Simulation summary

* LiV3O8 in P21/m: LDA (remark: the highest polar mode's) TO phonon at Γ 1040 cm⁻¹
* YSc₃As₄ in Cmmm: r²SCAN elastic constant (C11) 164 GPa, elastic constant (C12) 33.6 GPa, elastic constant (C13) 68.2 GPa, elastic constant (C22) 199 GPa, elastic constant (C23) 33.5 GPa, elastic constant (C33) 164 GPa
* BaSr₂Ga in Cmcm: r²SCAN formation energy -0.2 eV/atom
* MgZr₃Pd₁₂ in P4/mmm: r²SCAN permittivity at 633 nm (ε1) 24, permittivity at 633 nm (ε2) 42
* C₁₀H₁₂BrNO₃ in P2₁: r2SCAN+rVV10 elastic constant (C46) 0.5 GPa
* P6̄m2 WN(0001)/Fm3̄m Li₂Te(111): r2SCAN+rVV10 with HSE06 band edges (remark: this method failed a lab check: a barrier's change between two metals on one substrate) electron barrier 2.63 eV, hole barrier 0.290 eV
* (1 0 0)-oriented monoclinic CoC₂O₄·2H₂O surface, H-terminated, with O beneath: r2SCAN+U+rVV10 surface energy 0.3 J/m2
* (0 1 1)-oriented ordered Na₀.₅Li₁.₅BeF₄ surface in Pmma: r²SCAN surface energy 0.4 J/m2
* scheelite-type NaTcO₄, p-type transport: r2SCAN with spin–orbit coupling highest power factor over relaxation time (300 K) 17 ×10¹⁰ W/(m K² s), highest power factor over relaxation time (600 K) 27 ×10¹⁰ W/(m K² s), highest power factor over relaxation time (900 K) 30 ×10¹⁰ W/(m K² s)
* Sc₂Ni₃Si in R3̄m: r²SCAN absorption of a small sphere in water (400 to 700 nm) 20 μm²/μm³, absorption of a small sphere in water (700 to 1350 nm) 4.6 μm²/μm³
* wurtzite MgTe in P63mc, Si substituting for Te, 1 in 18: PBEsol net spin moment of the cell 2 μB, largest spin moment on one atom 0.698 μB
* MnPt₃Se₈ in R3̄m: r2SCAN+rVV10 theoretical band gap 0.1 eV
* Zn₃BeSe₄ in P4̄3m, F at the Se position, under the most favorable growth conditions for the defect: r2SCAN with HSE06 band edges formation energy with Fermi level in mid gap 2.08 eV
* HoB₃O₆ in R3̄: r2SCAN+rVV10 bulk modulus 49 GPa
* (0 0 1)-oriented RbRh₂HgSn₅ surface in I4/mcm: r²SCAN surface energy 0.2 J/m2
* Sr4Ru3O10 in Cmce: r²SCAN mean phonon frequency 297 cm-1, Debye temperature of the mean phonon frequency 569 K, widest phonon gap 50 cm-1, zero point energy 55.2 meV/atom, isochoric specific heat at 298 K 0.429 J/(g K)
* Hg3ZnTe4 in P-43m: r2SCAN+rVV10 shear modulus 15 GPa, Young's modulus 41 GPa
* TiReCo₄ in F4̄3m: PBEsol+DMFT largest lasting moment of a d shell in the paramagnet 0.390 μB, largest instantaneous moment of a d shell 1.607 μB, mass enhancement of the quasiparticles 1.476
* CuBC₄N₄ in P4̄3m, (111) biaxial strain, ε = -2.4%: PBEsol+DMFT largest lasting moment of a d shell in the paramagnet 0.000 μB, largest instantaneous moment of a d shell 0.353 μB
* TlCoCl₃ in Pbca: r2SCAN+U electron mass (along b) 30 m_e, electron mass (along a) 33 m_e
* Pr₂Ir₃Ge₅ in Ibam: r²SCAN colour CIELAB (L*) 71, colour CIELAB (a*) 1, colour CIELAB (b*) 0.00, colour CIELAB (C*) 1
* RbLuZnTe₂S in Cmcm: r2SCAN+rVV10 field gradient Vzz (Te) 20.4 ×10²¹ V/m², field gradient's asymmetry (Te) 0.18, field gradient Vzz (S) 6.45 ×10²¹ V/m², field gradient's asymmetry (S) 0.11, quadrupole coupling size (S) 10.8 MHz, highest NQR line (S) 5.42 MHz
* TiTaPd₆ in P4/mmm: r²SCAN field gradient Vzz (Ti) -2.04 ×10²¹ V/m², field gradient's asymmetry (Ti) 0.00, quadrupole coupling size (Ti) 12.2 MHz, highest NQR line (Ti) 2.61 MHz, field gradient Vzz (Ta) -2.28 ×10²¹ V/m², field gradient's asymmetry (Ta) 0.00
* Pb₃GeO₅ in P2₁, native Ge interstitial, under the most favorable growth conditions for the defect: r2SCAN with HSE06 band edges (remark: further charges may be stable) formation energy with Fermi level in mid gap 1.93 eV